At the DFT (r2SCAN) level, Cr4AlGeC2 (P-6m2) shows a volume of the conventional unit cell (8 atoms) of 94.88 Å³ and a volume per atom of 11.86 Å³. At the DFT-PBEsol level, CsCaScF₆ (P6̄) shows a unit cell volume (Z = 1) of 122.5 Å³ and a volume per atom of 13.61 Å³. According to DFT (r2SCAN), ordered Na₀.₅Li₀.₅Zn₂Ta₂F₁₅ (P2/c) has a unit cell volume (80 atoms) of 1138 Å³. According to r²SCAN+U, MgZnMoO4 (Imma) has a unit cell volume (28 atoms) of 312.5 Å³. At the r²SCAN+SOC level, NbCu (P6₃/mmc) shows a volume of the unit cell of 65.27 Å³ and a number of atoms in the cell of 4. According to r²SCAN+rVV10, Tl₂DyHoSe₄ (P2/m) has a unit-cell volume (8 atoms) of 226.0 Å³. According to DFT (r2SCAN), Y₂Hf₂NbN₆ (C2/m) has a conventional cell volume of 294.4 Å³ and a number of atoms in the cell of 22. According to SevenNet-0 (machine-learned potential), Cs₂Pb₂ICl₃Br₂ (Fmmm) has a conventional cell volume of 1682 Å³ and a number of formula units Z of 4. At the optB88-vdW level, Pt₄Cu (I4/mmm) shows a cell volume V of 150.8 Å³ and a number of atoms in the cell of 10. At the HSE06+D3 level, Na₇Co₂O₆ (C2/c) shows a conventional cell volume (Z = 4) of 807.0 Å³. According to DFT-PBEsol, La₄Zr₄Bi₃Pb (I4mm) has a unit cell volume (Z = 2) of 683.3 Å³ and a volume per atom of 28.47 Å³. According to DFT-PBEsol, MgB₂C₂ (I4/mcm) has a volume of the unit cell (Z = 4) of 180.3 Å³. At the PET-OMat-S (machine-learned potential) level, FeCoMnNi (P4mm) shows a unit cell volume of 47.51 Å³ and a number of formula units Z of 1. According to vdW-DF-cx, TlAlSSe (Pm) has a unit-cell volume of 214.3 Å³ and a number of atoms in the cell of 8. At the DFT (r2SCAN) level, delafossite AgScO2 (R-3m) shows a unit cell volume (hexagonal axes) of 165.4 Å³ and a number of atoms in the cell of 12. According to DFT (r2SCAN), LaNaOS (P4/nmm) has a unit cell volume of 159.1 Å³ and a number of formula units Z of 2. According to DFT (r2SCAN), Fe₃Pd₁₃ (Amm2) has a conventional cell volume (Z = 2) of 465.9 Å³. At the PET-MAD-S 1.6 (machine-learned potential) level, GaAl₂PAs₂ (I4̄m2) shows a cell volume V of 265.0 Å³ and a number of formula units Z of 2. At the DFT (r2SCAN) level, Ti₇Fe₁₆AlSi₈ (Fm3̄m) shows a unit cell volume of 1431 Å³ and a number of formula units Z of 4. According to MACE-MPA-0 (machine-learned potential), rock-salt CdO has a volume of the unit cell of 108.8 Å³ and a number of formula units Z of 4. At the DFT-PBE level, TaW₄Ru₃ (P4/mmm) shows a cell volume V of 125.1 Å³ and a number of atoms in the cell of 8. At the r²SCAN+rVV10 level, In₃AsS₃ (Cm) shows a cell volume (Z = 2) of 382.8 Å³. At the DFT (r2SCAN) level, ThHfCN (R3m) shows a unit-cell volume (hexagonal axes, 12 atoms) of 178.7 Å³ and a volume per atom of 14.89 Å³. At the MACE-MPA-0 (machine-learned potential) level, B20 OsSi shows a unit-cell volume (Z = 4) of 107.6 Å³ and a volume per atom of 13.45 Å³.